Simulation summary

## NiSn2P3 (Cm)
DFT-LDA results
volume of the unit cell (24 atoms): 502.2 Å³

## monoclinic Cs2Ba2Cr3F12 (C2/m)
DFT (PBE) results
volume of the unit cell (Z = 2): 688.9 Å³